Calculated properties

With r2SCAN, we obtain for WNi2Ir (Pmmn) a DOS at EF of 0.75 per eV per atom. Calculations on YNi2Ga3 (P6/mmm) with r2SCAN yield a DOS at EF of 0.57 per eV per atom. Calculations on Y3PTe2 (C2/m) with r2SCAN+rVV10 yield a DOS at EF of 0.42 per eV per atom. Calculations on BaAgBi3 (Pmn21) with r2SCAN+rVV10 yield a DOS at EF of 0.43 per eV per atom. With r2SCAN, we obtain for Sc5Au2Sb (I4/mcm) a DOS at EF of 0.89 per eV per atom. With r2SCAN, we obtain for L11 PtCu a DOS at EF of 0.38 per eV per atom. With r2SCAN, we obtain for Rh4PtGa5 (P4/mmm) a DOS at EF of 0.34 per eV per atom. Calculations on Ir2TiAl (I4/mmm) with r2SCAN yield a DOS at EF of 0.22 per eV per atom.